First-principles data

Compound & Symmetry & System & Theory & Result \\
\hline
ScAlN2 & R-3m & -1.6% biaxial strain in the (0001) plane & PBEsol & minimum optical phonon frequency ω$_{min}$ at the Γ point (imaginary modes negative) 223.2 cm^-1; Tr(κ$_{L}$)/3 at room temperature 32.80 W/(m·K); lattice thermal conductivity perpendicular to the c axis at room temperature 33.49 W/(m·K); κ$_{ph}$ ∥ c at room temperature 31.42 W/(m·K); κ$_{l}$,avg (300 K, no isotope scattering) 32.81 W/(m·K) \\
orthorhombic Ba$_{2}$O$_{3}$Pd & Immm, No. 71 & - & PBEsol & minimum optical phonon frequency ω$_{min}$ at the Γ point (imaginary modes negative) -82.93 cm^-1 \\